DFT results

Calculations on zinc-blende GaAs in F-43m with G0W0 from r2SCAN, with spin-orbit coupling where it matters, averaged at 300 K, over all directions yield a G₀W₀ mean hole effective mass mh* of 0.389 m_e. When it is measured, the hole mass is 0.45 m_e (300 K).